We ran r²SCAN on Zr–Ga–W–O glass (16.5 at.% Zr, 8.4 at.% Ga, 7.4 at.% W and 67.7 at.% O) (remark: a learned potential made the glass) and found that its total dielectric constant (electronic + ionic) is 17.370.
We ran r²SCAN on La–Al–Zr–O glass (20.1 at.% La, 12 at.% Al, 6.6 at.% Zr and 61.3 at.% O) (remark: a learned potential made the glass) and found that its total dielectric constant (electronic + ionic) is 19.982.
We ran r²SCAN on amorphous Ge44Se56 (remark: a learned potential made the glass) and found that its total dielectric constant (electronic + ionic) is 16.309.
We ran r²SCAN on Al–Ge–Si–O glass (28.1 at.% Al, 5.3 at.% Ge, 4.6 at.% Si and 62 at.% O) (remark: a learned potential made the glass) and found that its total dielectric constant (electronic + ionic) is 8.364.
We ran r²SCAN on Si–Al–B–O–N glass (28.5 at.% Si, 6.7 at.% Al, 1.8 at.% B, 49.8 at.% O and 13.2 at.% N) (remark: a learned potential made the glass) and found that its total dielectric constant (electronic + ionic) is 5.17.
When amorphous Al56Ta25Sr19 oxide is calculated with r²SCAN (remark: a learned potential made the glass), the total dielectric constant (electronic + ionic) is 10.644.
We ran r²SCAN on SiC0.754 glass (ρ = 2.589 g/cm³) (remark: a learned potential made the glass) and found that its total dielectric constant (electronic + ionic) is 16.894.
When Sn–Ga–O glass (27.6 at.% Sn, 6.9 at.% Ga and 65.5 at.% O) is calculated with r²SCAN (remark: a learned potential made the glass), the total dielectric constant (electronic + ionic) is 14.175.